DFT results

formula & symmetry & theory & highest AO figure of merit for longitudinal acoustic waves [10⁻¹⁵ s³/kg] & max. Brillouin FOM (n⁷p²/ρv) [10⁻⁹ m² s/kg] & mean refractive index change per unit pressure [10⁻³ per GPa] & largest stress-optical coefficient [per TPa] \\
\hline
ordered Hg0.5Cd0.25Zn0.25S & I-42m, tetragonal & r2SCAN+rVV10 & 29.95 & 176 & -9.27 & 44.41 \\